DFT results

FOTl (space group Fddd, No. 70) by DFT (PBE) -> unit cell volume 689.8 Å³, number of formula units Z 16
Cr3Ga (space group Fm-3m) by DFT (r2SCAN) -> conventional cell volume 217.0 Å³, number of atoms in the cell 16
MgZn2O3 (space group Cmc21) by DFT (r2SCAN) -> cell volume (Z = 4) 283.4 Å³, volume per atom 11.81 Å³
Hf2Sn2O (space group P-3m1) by hybrid DFT (HSE06) -> volume of the unit cell (Z = 1) 99.70 Å³
AsMgPSi (space group I2₁2₁2₁, No. 24) by DFT (r2SCAN) -> cell volume V (Z = 4) 353.1 Å³
GaSSe (space group Pmna, No. 53) by PET-OMat-S (machine-learned potential) -> volume of the unit cell 302.0 Å³, number of atoms in the cell 12, volume per atom 25.16 Å³
trigonal FOY by PET-OMAD-S (machine-learned potential) -> unit cell volume (hexagonal axes) 231.9 Å³, number of atoms in the cell 18, volume per atom 12.89 Å³
BiLa₃S₆ (space group R3̄, No. 148) by DFT (r2SCAN) -> volume of the unit cell (hexagonal axes, 60 atoms) 1786 Å³
Cl₃CsCu (space group P6₁22, No. 178) by r2SCAN+rVV10 -> conventional cell volume 794.4 Å³, number of atoms in the cell 30, volume per atom 26.48 Å³
InPd (space group Pm3̄m, No. 221) by r2SCAN0 -> cell volume (Z = 1) 34.30 Å³, volume per atom 17.15 Å³
Ba₃Nb₄O₁₃ (space group C2/c, No. 15) by DFT (r2SCAN) -> conventional cell volume (Z = 4) 1567 Å³
C₅SiTi₄ (space group I4/m, No. 87) by DFT (PBE) -> unit cell volume 197.4 Å³, number of formula units Z 2
Ag2MgSiTe4 (space group I-4) by r2SCAN+rVV10 -> conventional cell volume (Z = 2) 491.8 Å³
MnTe₄Zn₃ (space group P4̄2m, No. 111) by PET-OMat-S (machine-learned potential) -> unit cell volume 240.2 Å³, number of formula units Z 1, volume per atom 30.02 Å³
Ta5W4Al (space group P4/mmm) by hybrid DFT (HSE06) -> unit cell volume 167.5 Å³, number of formula units Z 1
O₃SbTi (space group R3m, No. 160) by DFT (r2SCAN) -> cell volume (hexagonal axes) 205.4 Å³, number of atoms in the cell 15, volume per atom 13.69 Å³
As₂BiI₂Nb (space group Imm2, No. 44) by DFT (PBEsol) -> unit cell volume 749.5 Å³, number of formula units Z 4
luberoite (Pt₅Se₄) by HSE06+D3 -> conventional cell volume (Z = 2) 319.9 Å³, volume per atom 17.77 Å³
Cd₃HgS₂Te₂ (space group P3m1, No. 156) by DFT (r2SCAN) -> unit-cell volume 241.6 Å³, number of atoms in the cell 8
Sm4RhSn4 (space group C2/m) by DFT (PBEsol) -> volume of the unit cell 931.7 Å³, number of atoms in the cell 36
Bi₂IO₄Tl (space group P4/mmm, No. 123) by vdW-DF-cx -> cell volume V 146.4 Å³, number of atoms in the cell 8
KMnO₂ (space group I4̄2d, No. 122) by r2SCAN+U -> unit cell volume (16 atoms) 233.4 Å³
α-CTa₂ by PET-OMat-S (machine-learned potential) -> unit cell volume 41.80 Å³, number of formula units Z 1
GeNiPdSi (space group P2₁, No. 4) by DFT (r2SCAN) -> volume of the unit cell (8 atoms) 113.6 Å³, volume per atom 14.20 Å³
GaHfTiZn (space group I4̄m2, No. 119) by DFT (r2SCAN) -> conventional cell volume 132.8 Å³, number of formula units Z 2
H₆NiRb₃ (space group Fm3̄m, No. 225) by hybrid DFT (HSE06) -> conventional cell volume (Z = 4) 665.8 Å³
greenockite (CdS) by Stillinger-Weber (force field) -> volume of the unit cell 99.33 Å³, number of formula units Z 2, volume per atom 24.83 Å³
KNa2CuO2 (space group I4mm) by DFT (PBE) -> unit cell volume (12 atoms) 211.0 Å³
AuGaTe₂ (space group P3̄m1, No. 164) by DFT (r2SCAN) -> cell volume V (4 atoms) 99.58 Å³
O₆PbRu₂ (space group P3̄1m, No. 162) by r2SCAN+rVV10 -> unit-cell volume 117.4 Å³, number of formula units Z 1
AsGe₄Sb₃Sr₂ (space group Cm, No. 8) by DFT (r2SCAN) -> volume of the unit cell 550.3 Å³, number of atoms in the cell 20
NiAs-type NiTe (space group P6₃/mmc, No. 194) by DFT (PBEsol) -> volume of the conventional unit cell (Z = 2) 70.82 Å³